According to r²SCAN with HSE06's opening, amorphous SiO2/largely crystalline HfO2 with an oxide layer of 75% Zr and 25% Ga (remark: a learned potential made the glass) has a theoretical slab band-gap energy of 4.999 eV.